Computed values

MACE-MPA-0 (machine-learned potential) gives ScTi5Zn7 (space group R3m) a unit-cell volume (hexagonal axes) of 620.0 Å³ and a number of atoms in the cell of 39. r2SCAN predicts that V$_{2}$AsSe (space group P$\bar{6}$m2, hexagonal) has a unit-cell volume (Z = 1) of 70.24 Å³ and a volume per atom of 17.56 Å³. PBEsol predicts that In5GaAs5Sb (space group P3m1) has a unit-cell volume of 339.6 Å³ and a number of formula units Z of 1. MACE-MPA-0 (machine-learned potential) predicts that BaLaCuO$_{4}$ (space group I4mm, tetragonal) has a unit-cell volume of 205.2 Å³ and a number of formula units Z of 2.